With r2SCAN, we obtain for CrNiIr2 (Pmmm) a volume of the conventional unit cell of 51.72 Å³ and a number of atoms in the cell of 4.